compound  space group  theory  net moment per formula unit [μB]
AuLaO  R-3m  r2SCAN+rVV10  0.00
Cu4PtO5  P42/m  r2SCAN+U+rVV10  0.00
LiRh3Ca2  R-3m  PBEsol  0.70
ZnYAsS  R3m  HSE06+D3  0.00